DFT results

formula & symmetry & system & functional & result \\
\hline
KCaBiI$_6$ & P312, No. 149 & +1.6% (0001) biaxial strain & PBEsol & lowest ω$_{opt}$(Γ) (< 0 if imaginary) 13.84 1/cm; ε$_∞$ (isotropic average) 4.239; long-wavelength refractive index n$_∞$ averaged over polarisation directions 2.059; extraordinary minus ordinary refractive index -0.122 \\
BaSiF$_6$ & R$\bar{3}$m, No. 166 & - & PBEsol & lowest ω$_{opt}$(Γ) (< 0 if imaginary) 22.32 1/cm \\
rock-salt InAs & Fm$\bar{3}$m, No. 225 & uniaxial [110] strain of -3% & optB88-vdW & lowest ω$_{opt}$(Γ) (< 0 if imaginary) 101.7 1/cm \\
CuGeF$_6$ & P$\bar{1}$, No. 2 & -1.5% biaxial (001) strain at constant perpendicular cell length & HSE06 & lowest ω$_{opt}$(Γ) (< 0 if imaginary) 101.4 1/cm \\
WMo$_2$O$_8$ & P$\bar{3}$m1, No. 164 & +3% biaxial (0001) strain at constant perpendicular cell length & rVV10 & lowest ω$_{opt}$(Γ) (< 0 if imaginary) 82.54 1/cm \\
HfV$_2$C$_2$ & R$\bar{3}$m, No. 166 & - & MACE-MPA-0 (machine-learned potential) & lowest ω$_{opt}$(Γ) (< 0 if imaginary) 150.1 1/cm \\
Co$_2$MnIn & Fm$\bar{3}$m, No. 225 & - & PET-OMat-S (machine-learned potential) & lowest ω$_{opt}$(Γ) (< 0 if imaginary) 192.2 1/cm \\
YAlF6 & Fm-3m & - & PBEsol & lowest ω$_{opt}$(Γ) (< 0 if imaginary) 16.11 1/cm; ε$_∞$ (isotropic average) 1.975; long-wavelength refractive index n$_∞$ averaged over polarisation directions 1.405; extraordinary minus ordinary refractive index 0.000 \\